Tl4O3 (P21/m), electrons by HSE06+SOC -> Seebeck coefficient at 300 K (doping 1e+18 per cm³) -380 μV/K, Seebeck coefficient at 300 K (doping 1e+19 per cm³) -192 μV/K, Seebeck coefficient at 300 K (doping 1e+20 per cm³) -63 μV/K
high-temperature clinoenstatite (MgSiO3) (C2/c), electrons by r2SCAN+SOC -> Seebeck coefficient at 300 K (doping 1e+18 per cm³) -389 μV/K, Seebeck coefficient at 300 K (doping 1e+19 per cm³) -200 μV/K, Seebeck coefficient at 300 K (doping 1e+20 per cm³) -61 μV/K
Ga2Cu2Te3Se (C2), p-type conduction by HSE06+SOC -> Seebeck coefficient at 300 K (doping 1e+18 per cm³) 440 μV/K, Seebeck coefficient at 300 K (doping 1e+19 per cm³) 251 μV/K, Seebeck coefficient at 300 K (doping 1e+20 per cm³) 97 μV/K, Seebeck coefficient at 300 K (doping 1e+21 per cm³) 34 μV/K
In2Si2O7 (Fd-3m), holes by r2SCAN+SOC -> Seebeck coefficient at 300 K (doping 1e+18 per cm³) 780 μV/K, Seebeck coefficient at 300 K (doping 1e+19 per cm³) 582 μV/K, Seebeck coefficient at 300 K (doping 1e+20 per cm³) 384 μV/K, Seebeck coefficient at 300 K (doping 1e+21 per cm³) 191 μV/K
CuLa3SiSe7 (P6_3), CB electrons by r2SCAN+SOC -> Seebeck coefficient at 300 K (doping 1e+18 per cm³) -520 μV/K, Seebeck coefficient at 300 K (doping 1e+19 per cm³) -324 μV/K, Seebeck coefficient at 300 K (doping 1e+20 per cm³) -143 μV/K, Seebeck coefficient at 300 K (doping 1e+21 per cm³) -16 μV/K
wurtzite-stannite SnZnCu2S4, CB electrons by HSE06+SOC -> Seebeck coefficient at 300 K (doping 1e+18 per cm³) -280 μV/K, Seebeck coefficient at 300 K (doping 1e+19 per cm³) -113 μV/K, Seebeck coefficient at 300 K (doping 1e+20 per cm³) -32 μV/K
Ba3CaSe4 (Cmmm), electrons by HSE06+SOC -> Seebeck coefficient at 300 K (doping 1e+18 per cm³) -465 μV/K, Seebeck coefficient at 300 K (doping 1e+19 per cm³) -276 μV/K, Seebeck coefficient at 300 K (doping 1e+20 per cm³) -121 μV/K, Seebeck coefficient at 300 K (doping 1e+21 per cm³) -31 μV/K
Pt3ZnO6 (Cmmm), p-type conduction by HSE06+SOC -> Seebeck coefficient at 300 K (doping 1e+18 per cm³) 680 μV/K, Seebeck coefficient at 300 K (doping 1e+19 per cm³) 482 μV/K, Seebeck coefficient at 300 K (doping 1e+20 per cm³) 282 μV/K, Seebeck coefficient at 300 K (doping 1e+21 per cm³) 66 μV/K
CuScGe (P-62m), CB electrons by r2SCAN+SOC (remark: The undoped crystal's own electrons and holes change the coefficient by 10 μV/K or more up to 10²¹ per cm³ at 300 K, up to 10²¹ at 600 K and up to 10²¹ at 900 K, and the second set's often at heavier doping and lower temperature too. Those values hang on the overlap, and on giving electrons and holes the same relaxation time. r2SCAN can close a real gap. HSE06 gives these bands no gap) -> Seebeck coefficient at 300 K (doping 1e+18 per cm³) -13 μV/K, Seebeck coefficient at 300 K (doping 1e+19 per cm³) -13 μV/K, Seebeck coefficient at 300 K (doping 1e+20 per cm³) -12 μV/K, Seebeck coefficient at 300 K (doping 1e+21 per cm³) -4 μV/K
HfSiSe (P4/nmm), p-type conduction by HSE06+SOC -> Seebeck coefficient at 300 K (doping 1e+18 per cm³) -3 μV/K, Seebeck coefficient at 300 K (doping 1e+19 per cm³) -3 μV/K, Seebeck coefficient at 300 K (doping 1e+21 per cm³) -4 μV/K
Ca4P2O (I4/mmm), electrons by HSE06+SOC -> Seebeck coefficient at 300 K (doping 1e+18 per cm³) -368 μV/K, Seebeck coefficient at 300 K (doping 1e+19 per cm³) -180 μV/K, Seebeck coefficient at 300 K (doping 1e+20 per cm³) -55 μV/K